First-principles data

Formula	Symmetry	Case	Method	Remark	Formation energy [eV/atom]	observed
Br₆NaW	C2/c, #15	-	r2SCAN+U+rVV10	-	-0.79	-
In₂MoO₈S	Cmmm, #65	-	HSE06	-	-1.28	-
B₂O₃	I2₁3, #199	-	r2SCAN+rVV10	-	-2.49	B2O3 (phase not stated): formation enthalpy = -2.6193 eV/atom (298 K)
C₁₂H₄Br₄O₂	P2₁/c, #14	-	r2SCAN+rVV10	-	0.00	-
In2CrTeO8	Cmmm	-	SOGGA11	doubtful: it includes the strain energy of another functional's geometry	-1.08	-
CrLiO₆Te₂	P2₁, #4	-	r2SCAN+U	-	-1.66	-
YTi2Ge2	I4/mmm	-	r2SCAN	-	-0.78	-
YZn2Al2	I4/mmm	-	r2SCAN	-	-0.47	-
AlHTe	C2/m, #12	-	r2SCAN+rVV10	-	-0.31	-
HfTi2Ga4	Immm	-	MACE-MPA-0 (machine-learned potential)	-	-0.42	-
Fe₄Mn₄Pt	I4/mmm, #139	-	PBEsol	-	0.08	-
rock-salt HRb	Fm3̄m, #225	-	r2SCAN	-	-0.26	formation enthalpy = -52.3 kJ/mol (single crystal, 298 K)
tetragonal La₄Ni₃O₁₀	-	-	r2SCAN	-	-2.68	-
GaHfPd₆	P4/mmm, #123	-	r2SCAN	-	-0.69	-
Hf2Zr2C	P4/mmm	1 + 1 superlattice	HSE06	doubtful: it includes the strain energy of another functional's geometry	-0.29	-
GeRu₄Zn₂Zr	P4/mmm, #123	-	r2SCAN	-	-0.29	-